Task: estimate the r2SCAN+rVV10 result for bilayer GeAs2.
Answer: W_sep 0.325 J/m^2, interlayer shear stiffness 20.5 GPa/nm and van der Waals gap (nucleus to nucleus) 1.348 Å

Task: estimate the r2SCAN+rVV10 result for F-43m InP(110) on Cmcm Sr2Ta2O7(010).
Answer: ideal work of separation 0.818 J/m^2, shortest nearest-neighbor distance across the interface 2.35 Å and interfacial dipole shift 1.26 eV